Computed values

PbSnCd2PAs3 in P1; DFT (r2SCAN); volume of the unit cell 227.5 Å³; number of formula units Z 1; volume per atom 28.44 Å³
SrIr2Ge2 (strontium iridium germanide) in I4/mmm; DFT (PBEsol); unit-cell volume 185.8 Å³; number of formula units Z 2; volume per atom 18.58 Å³
In4Cu4Se7S in Imm2; DFT (PBEsol); unit-cell volume 757.9 Å³; number of formula units Z 2
epsilon-ZrH2 in I4/mmm; DFT (PBE); cell volume V 55.16 Å³; number of atoms in the cell 6; volume per atom 9.193 Å³
alpha-Ga; DFT (PBEsol); unit-cell volume (8 atoms) 155.1 Å³
V3Pb intermetallic in P6_3/mmc; PET-OMat-S (machine-learned potential); unit cell volume 131.7 Å³; number of atoms in the cell 8; volume per atom 16.46 Å³
post-perovskite MgSiO3; hybrid DFT (HSE06); volume of the unit cell (Z = 4) 161.6 Å³
Hg6MgSe6Te in R3m; PET-OMat-S+D3(BJ) (machine-learned potential); cell volume (hexagonal axes, Z = 3) 1257 Å³